Formula; Symmetry; Theory; Remark; Total-energy difference E − E_Cmcm [meV/atom]
Ag2S; P21/m; r²SCAN; doubtful: it includes the strain energy of another functional's geometry; 0.21